formula & space group & system & theory & remark & result & lab value \\
\hline
MgSb2O6 & P-31m & - & MACE-MPA-0 (machine-learned potential) & - & shear modulus (Hill average) 57.65 GPa; Young's modulus (Hill average) 147.3 GPa; elastic constant C11 259.2 GPa; elastic constant C12 107.2 GPa; elastic constant C13 47.03 GPa; elastic constant C33 141.2 GPa & - \\
alpha-PbO2-type GeO$_2$ & - & - & GW (G₀W₀@r²SCAN) & - & calculated least direct gap 4.61 eV; quasiparticle weight at valence top 0.79; quasiparticle weight at conduction bottom 0.84; calculated band gap with spin-orbit coupling 4.61 eV; calculated least direct gap with spin-orbit coupling 4.61 eV & GeO2 (rutile, P42/mnm): optical gap = 5.35 eV (direct-allowed transition), band gap = 4.6 eV \\
SrGaAsO & P6$_3$mc & - & r2SCAN meta-GGA & - & electron mass (in the ab plane) 0.095 m_e; electron mass (along c) 1.3 m_e & - \\
Ir$_5$CuGa$_4$ & P4/mmm & - & r2SCAN meta-GGA & - & reflectance (450 nm) 46 %; reflectance (550 nm) 48 %; reflectance (633 nm) 51 %; reflectance (650 nm) 52 % & - \\
AgCdInSe$_3$ & Cm & substitutional lithium impurity at the cadmium site, Δμ at the growth limit of lowest defect ΔH$_f$ & r²SCAN+rVV10 with HSE06 band edges & further charges may be stable & formation energy with Fermi level in mid gap 0.36 eV & - \\
SrEu$_2$V$_2$O$_8$ & R-3m & - & r2SCAN meta-GGA & - & mean Bader basin volume (Sr) 16.9 Å³; mean Bader basin volume (Eu) 16.9 Å³; mean Bader basin volume (V) 7.3 Å³; mean Bader basin volume (O) 14.1 Å³ & - \\
Sr3TcN3 & R-3 & - & r2SCAN meta-GGA & - & nearest neighbours (Tc–N) 1.89 Å; nearest neighbours (Sr–N) 2.68 Å & - \\
BaSrCu$_2$S$_2$F$_2$ & P4mm & - & r2SCAN meta-GGA & signs depend on the cell's orientation & Pockels coefficient (r13) 1.72 pm/V; Pockels coefficient (r33) -1.35 pm/V; Pockels coefficient (r51) 0.68 pm/V & - \\
C$_{10}$H$_{18}$O$_4$ & P-1 & - & r²SCAN+rVV10 shifted to the HSE06 gap & - & refractive index at long wavelengths 1.57; electronic permittivity 2.45; refractive index at 589 nm 1.58; birefringence at long wavelengths 0.113; birefringence at 589 nm 0.121; Abbe number 63 & - \\
Mg$_4$Ir$_7$Ge$_6$ & Im-3m & - & r2SCAN meta-GGA & - & states at Fermi level with spin-orbit coupling 0.39 per eV per atom & - \\
GdNi2P2 & I4/mmm & - & r2SCAN meta-GGA & - & largest atomic moment 7.03 μB; magnetisation 0.00 T; size of the spin polarisation at Fermi level 0.00 %; lead of parallel spins over the best other order -5 meV per magnetic atom & - \\
zinc telluride (110) [F-43m] covered by CsAuCl$_3$ (112) [I4/mmm] & - & - & r²SCAN+rVV10 with HSE06 band edges & - & valence offset (film less substrate) -0.984 eV; conduction offset (film less substrate) -2.18 eV & - \\
Ba$_2$InSnAs & P2$_1$/m & - & MACE-MPA-0 (machine-learned potential) & - & volume 35.6 Å³ per atom & - \\
Hf$_3$ZrC$_4$ & I4/mmm & - & r2SCAN meta-GGA & - & resistivity from phonons at 300 K (in the basal plane) 15.32 μΩ cm; resistivity from phonons at 300 K (along c) 14.81 μΩ cm; electron-phonon coupling constant λ 0.192; electrons' mean free path at 300 K 22.46 nm & - \\
PdAuGa$_4$ & I4$_1$/amd & - & r2SCAN meta-GGA & - & plasma frequency 7.52 eV; rms Fermi velocity 10.8 ×10⁵ m/s; resistivity times mean free path 9.85 ×10⁻¹⁶ Ω m²; lowest plasma frequency 7.31 eV; highest plasma frequency 7.63 eV; resistivity times mean free path along best axis 9.55 ×10⁻¹⁶ Ω m² & - \\
BaLaIr & P-3m1 & - & r²SCAN+rVV10 & - & permittivity at 633 nm (ε1) 1.8; permittivity at 633 nm (ε2) 4.2 & - \\
BaSrMgTaO$_6$ & F-43m & - & r2SCAN meta-GGA & - & colour CIELAB (L*) 30; colour CIELAB (a*) -3; colour CIELAB (b*) -10; colour CIELAB (C*) 10 & - \\
Y$_6$Zn$_3$AlGa$_2$ & Immm & +3.6% strain applied along the [001] axis & r2SCAN meta-GGA & - & lowest optical phonon at the zone centre (negative if imaginary) 57.13 cm⁻¹ & - \\
CaInGa$_6$ & Pmm2 & - & r2SCAN meta-GGA & - & formation energy -0.17 eV per atom & - \\
SrAg$_5$ (10-10) [P6/mmm] on top of lead sesquioxide (10-2) [P2$_1$/c] & - & - & r²SCAN+rVV10 with HSE06 band edges & this method failed a lab check: a barrier's change between two metals on one substrate & electron barrier 0.266 eV; hole barrier 1.72 eV & - \\
(22-1)-oriented monoclinic KHoW$_2$O$_8$ surface & - & O termination above KWO, from the bulk band edges & r2SCAN meta-GGA & 4f levels left out & surface electron affinity 3.10 eV & - \\
LaCuO$_3$ (10-14) [R-3c]/tantalum hemicarbide (01-11) [P-3m1] junction & - & - & r²SCAN+rVV10 & - & work of separation 5.47 J/m²; shortest distance across 1.87 Å; contact potential 1.27 eV & - \\
ScNpO$_3$ & Pnma & - & r²SCAN+U & - & mean Bader charge (Sc) 2.06 e; mean Bader charge (Np) 2.14 e; mean Bader charge (O) -1.40 e & - \\
SrPb$_3$I$_2$Br$_6$ & C2/m & - & r²SCAN+rVV10 & - & nearest neighbours (Pb–Br) 3.03 Å; nearest neighbours (Sr–Br) 3.03 Å; nearest neighbours (Pb–I) 3.19 Å & - \\